DFT results

Calculations on Ag7Hf6F31 [R-3] with DFT (r2SCAN) yield a pressure derivative of the band gap of 5.4 meV/GPa, a calculated derivative of the band gap with respect to ln V of -0.49 eV, a calculated direct-gap volume deformation potential a_V of -0.43 eV and an incompressibility K of 90.8 GPa. Calculations on C₁₁H₁₀N₂O₅ [#2] with r2SCAN+rVV10 yield an electron effective mass along a direction 16° from [100] of 2.2 m₀, a m_e* at 16° from the (010) plane normal of 12 m₀ and an electron mass 5° off the ab-plane normal of 27 m₀. Calculations on Zr₂CoRu₅B₂ [#127] with DFT (r2SCAN) yield a bare plasma frequency ω_pl of 3.05 eV, a root-mean-square Fermi velocity of 3.46 ×10⁵ m/s, a λ × ρ_0 of 19.5 ×10⁻¹⁶ Ω m², a minimum plasma frequency of 2.69 eV, a largest principal value of ω_p of 3.67 eV and a product of resistivity and electron mean free path along the most favourable axis of 13.3 ×10⁻¹⁶ Ω m². Calculations on LaAuIn₂ [#63] with DFT (r2SCAN) yield a formation energy per atom of -0.70 eV atom⁻¹. Calculations on the (010) surface plane of Cu₂CdSnSe₂S₂ [#42] (S-terminated, with 2 Cu beneath, from the bulk band edges) with DFT (r2SCAN) yield a valence band maximum below the vacuum level of 5.65 eV. Calculations on F-43m BAs(110) on Ia-3d Y3Al5O12(110) with r2SCAN+rVV10 yield a shortest interatomic distance across the interface of 1.41 Å. Calculations on FeMnPtAu₅ [#25] with PET-OMat-S (machine-learned potential) yield an average volume per atom of 16.6 Å3/atom. With r2SCAN + SOC, we obtain for holes in Cu3VSe2S2 [Cmm2] (remark: The undoped crystal's own electrons and holes change the coefficient by 10 μV/K or more up to 10¹⁸ per cm³ at 900 K, and the second set's often at heavier doping and lower temperature too. Those values hang on the gap, and on giving electrons and holes the same relaxation time. r2SCAN usually makes a gap too narrow. HSE06 gives these bands a gap of 1.77 eV) an absolute Seebeck coefficient S(T = 300 K) at doping level N = 1e+18 cm⁻³ of 528 μV/K, an absolute Seebeck coefficient S(T = 300 K) at doping level N = 1e+19 cm⁻³ of 337 μV/K, an absolute Seebeck coefficient S(T = 300 K) at doping level N = 1e+20 cm⁻³ of 182 μV/K and an absolute Seebeck coefficient S(T = 300 K) at doping level N = 1e+21 cm⁻³ of 70 μV/K. Calculations on KCm(NH₂)₄ [#15] with r2SCAN shifted to the HSE06 gap yield a long-wavelength refractive index of 1.70, an electronic dielectric constant of 2.88, a refractive index at 589 nm of 1.73, an optical anisotropy Δn in the long-wavelength limit of 0.034, a birefringence value (Δn) at λ = 589 nm of 0.043 and an Abbe number of 30. Calculations on SrCaAs₂O₇ [#2] with DFT (r2SCAN) yield a shear modulus of elasticity of 35.2 GPa, a Young's modulus of 89.7 GPa, a negative ratio of transverse to axial strain of 0.27, a crystal density of 4.19 g/cm^3, an incompressibility K of 64.9 GPa and a universal elastic anisotropy (A_U) of 0.53. Calculations on MgIn2GeO6 [R3] with DFT (r2SCAN) yield a shortest Ge–O bond length of 1.89 Å, a shortest Mg–O bond length of 2.02 Å and a shortest In–O bond length of 2.10 Å. With r2SCAN+rVV10, we obtain for the (111) surface of PdTe2 [Cmce] (ending in Te over Te and 2 Pd) a tensile surface stress τ averaged over in-plane directions of 0.5 N/m. With HSE06 + SOC, we obtain for electrons in ZnGa₂Te₂S₂ [#1] an absolute Seebeck coefficient S(T = 300 K) at doping level N = 1e+18 cm⁻³ of -350 μV/K, an absolute Seebeck coefficient S(T = 300 K) at doping level N = 1e+19 cm⁻³ of -186 μV/K, an absolute Seebeck coefficient S(T = 300 K) at doping level N = 1e+20 cm⁻³ of -89 μV/K and an absolute Seebeck coefficient S(T = 300 K) at doping level N = 1e+21 cm⁻³ of -38 μV/K. With r2SCAN+rVV10, we obtain for C₁₀H₁₂N₄OS [#2] an occupation n_2p per C atom of 2.7, an occupied C 2p band center relative to the valence band maximum of -5.30 eV, an occupation n_1s per H atom of 0.6, an occupied H 1s band center relative to the valence band maximum of -6.10 eV, an occupation n_2p per O atom of 4.2 and an occupied O 2p band center relative to the valence band maximum of -5.08 eV. Calculations on Va_N in Sr₂TaN₃ [#15] (8f site at (0.17, 0.34, 0.37), most favorable growth conditions for the defect) with r2SCAN with HSE06 band edges (remark: further charges may be stable) yield a charge-state +3 formation energy (E_F at the VB maximum) of -2.42 eV, a charge-state +2 formation energy (E_F at the VB maximum) of -2.53 eV, a charge-state +1 formation energy (E_F at the VB maximum) of -1.48 eV, a charge-state 0 formation energy (E_F at the VB maximum) of 1.12 eV and a charge-state -1 formation energy (E_F at the VB maximum) of 4.29 eV. Calculations on MgHg2Te3 [Imm2] with r2SCAN+rVV10 yield a crystal density of 6.53 g/cm^3, a formation energy with respect to competing phases of 13 meV atom⁻¹ and a cohesive energy of the solid of 2.24 eV atom⁻¹. Calculations on K₄Mg₃MnF₁₂ [#229] with hybrid DFT (HSE06) yield a calculated E_gap of 6.00 eV. Calculations on LaPtSbO6 [P312] with DFT (PBEsol) yield a formation energy per atom of -1.82 eV atom⁻¹. With DFT (r2SCAN), we obtain for Pt₇Ge [#225] a N_5d(E_F) of Pt in states/(eV·Pt atom) of 1.23, a N_4s(E_F) of Ge in states/(eV·Ge atom) of 0.070 and a N_4p(E_F) of Ge in states/(eV·Ge atom) of 0.053. Calculations on Ni₂RuInC [#123] with DFT (r2SCAN) yield an occupation n_5p per In atom of 2.2, an E_F-referenced center of mass of the occupied In 5p partial DOS of -4.11 eV, an occupation n_2p per C atom of 3.4 and an E_F-referenced center of mass of the occupied C 2p partial DOS of -5.81 eV. With DFT (r2SCAN), we obtain for Y₂Mo₂Si₂C [#12] a bare plasma frequency ω_pl of 2.35 eV, a root-mean-square Fermi velocity of 3.89 ×10⁵ m/s, a λ × ρ_0 of 39.0 ×10⁻¹⁶ Ω m², a minimum plasma frequency of 1.99 eV, a largest principal value of ω_p of 2.55 eV and a product of resistivity and electron mean free path along the most favourable axis of 32.8 ×10⁻¹⁶ Ω m². With hybrid DFT (HSE06), we obtain for Va_Ag in AgCuZnSnTe₄ [#82] a (0/−) acceptor level above the valence band of 0.06 eV and a (0/−) acceptor level below the conduction band of 0.38 eV. With r2SCAN+rVV10, we obtain for the (010) surface plane of C₆H₅Br₃Se [#15] (terminated by half a layer of Br, with 2 Se beneath, from the bulk band edges) a conduction band minimum below the vacuum level of 4.84 eV. Calculations on electrons in Ga₂Al₂As₂O₉ [#55] with r2SCAN + SOC yield a peak thermoelectric power factor per relaxation time at room temperature of 4.1 ×10¹⁰ W/(m K² s), a peak thermoelectric power factor per relaxation time at 600 K of 11 ×10¹⁰ W/(m K² s) and a peak thermoelectric power factor per relaxation time at 900 K of 19 ×10¹⁰ W/(m K² s).